Cl4 Cs1 Hg1 Rb1 [P2₁/m, monoclinic]
functional: HSE06 hybrid DFT
computed band gap: 4.10 eV

bismuth thiophosphate (BiPS₄) [Ibca, orthorhombic], geometry from r2SCAN plus rVV10 nonlocal correlation
functional: r2SCAN0
computed band gap: 3.14 eV

CuMnInSe3 [P-4]
functional: HSE06 hybrid DFT
computed band gap: 1.42 eV

PuCm₂O₆ [P3̄m1, trigonal]
functional: HSE06 hybrid DFT
computed band gap: 0.00 eV

Cd2MgS2Te [P3m1]
functional: PBE0
computed band gap: 1.71 eV

C₁₂H₁₂CuN₂O₇S [P1̄, triclinic]
functional: HSE06 hybrid DFT
computed band gap: 3.50 eV

γ-uranium trioxide [I4₁/amd, tetragonal]
functional: HSE06 hybrid DFT
computed band gap: 3.77 eV
expt.: UO3 (phase not stated): band gap = 2.3 eV

Se1 Sn1 Te1 [Pmn2₁, orthorhombic]
functional: r2SCAN+rVV10
computed band gap: 0.00 eV

Ru1 Ta3 V2 [P4/mmm, tetragonal]
functional: r2SCAN meta-GGA
computed band gap: 0.00 eV

Hf3 S1 Se1 Te4 [P3m1, trigonal]
functional: r2SCAN+rVV10
computed band gap: 0.00 eV

As4 B1 Ga3 [Pmn2₁, orthorhombic]
functional: HSE06 hybrid DFT
computed band gap: 1.43 eV

Cu2 O2 Zn1 [Pca2₁, orthorhombic]
functional: r2SCAN meta-GGA
computed band gap: 0.00 eV

Ir1 Mo1 V2 [P4/mmm, tetragonal]
functional: HSE06 hybrid DFT
computed band gap: 0.00 eV

Ni1 Se5 Zr1 [Pmn2₁, orthorhombic]
functional: HSE06+D3
computed band gap: 0.00 eV

CsYbCoS3 [Cmcm]
functional: HSE06 hybrid DFT
computed band gap: 2.11 eV

Se6 Sn2 Te1 [P3̄1m, trigonal]
functional: rev-vdW-DF2
remark: doubtful: the gap is so narrow that the bands may be crossed or inverted
computed band gap: 0.06 eV

Hf1 Re1 Ti2 [Immm, orthorhombic]
functional: LAK
computed band gap: 0.00 eV

Ac1 Cu1 Pb1 S3 [P2₁/m, monoclinic]
functional: r2SCAN+rVV10
computed band gap: 1.59 eV

ordered Hf₀.₈Zr₀.₂Mn [P4/mmm, tetragonal], FM
functional: DFT (PBEsol)
computed band gap: 0.00 eV

Ca3PdAu3 [C2/m]
functional: r2SCAN meta-GGA
computed band gap: 0.00 eV

Np1 Rb2 Se4 Sn1 [P2/m, monoclinic]
functional: HSE06 hybrid DFT
computed band gap: 1.04 eV

Br9 Rb3 V2 [P6₃/mmc, hexagonal]
functional: r2SCAN+U+rVV10
computed band gap: 0.93 eV

antimony trioxide (Sb₂O₃) [R3̄c, rhombohedral]
functional: r2SCAN meta-GGA
computed band gap: 2.45 eV
expt.: Sb2O3 (phase not stated): band gap = 4.2 eV

Be1 Ce1 N4 Sc2 [Cmcm, orthorhombic]
functional: r2SCAN meta-GGA
computed band gap: 0.46 eV